Formula, Space group, Method, Result
Al1 B1 N1 P1, "P-6m2, No. 187", PBE+D3(BJ), unit-cell volume (4 atoms) 56.26 Å³
B2 Cd1 O6 Ti1, "P63/m, No. 176", r2SCAN meta-GGA, unit-cell volume (20 atoms) 205.2 Å³
ErRu2Sn, I4/mmm, PET-OMat-S (machine-learned potential), unit-cell volume 142.2 Å³; number of atoms in the cell 8
Sc-Ag-Cd compound ScAgCd2, "Fm-3m, No. 225", HSEsol, unit-cell volume 307.0 Å³; number of atoms in the cell 16
strontium zinc titanium nitride SrZnTi2N4, "P4mm, No. 99", r2SCAN-L, unit-cell volume (Z = 1) 107.8 Å³
indium gallium aluminum nitride In2Ga3AlN6, "P3m1, No. 156", PET-MAD-S 1.6 (machine-learned potential), unit-cell volume 150.6 Å³; number of atoms in the cell 12
Sr2PtSn2, C2/m, r2SCAN meta-GGA, unit-cell volume (Z = 4) 574.2 Å³
As1 P3 Sn2 Zn2, "C2, No. 5", DFT (PBEsol), unit-cell volume 366.8 Å³; number of atoms in the cell 16
magnesium mercury sulfide MgHg2S3, "P3m1, No. 156", CAM-B3LYP, unit-cell volume (12 atoms) 300.4 Å³
hafnium tantalum aluminum carbide HfTa2AlC3, "R3m, No. 160", r2SCAN meta-GGA, "unit-cell volume (hexagonal axes, 21 atoms) 261.3 Å³"
CaAgMo2O8, P21, r2SCAN+U, unit-cell volume 309.6 Å³; number of formula units Z 2
magnesium zinc selenide MgZnSe2, "P4/mmm, No. 123", WC, unit-cell volume 77.63 Å³; number of formula units Z 1
cadmium indium gallium selenide CdInGaSe4, "I-4, No. 82", PET-OMAD-S (machine-learned potential), unit-cell volume (Z = 2) 370.2 Å³
ordered Zr0.75Ti0.25N, "Imma, No. 74", r2SCAN meta-GGA, unit-cell volume (32 atoms) 368.9 Å³
orthorhombic PtSi, -, DFT (PBEsol), unit-cell volume (8 atoms) 119.1 Å³
ε-TiO, -, MS2, unit-cell volume 61.83 Å³; number of formula units Z 3; volume per atom 10.30 Å³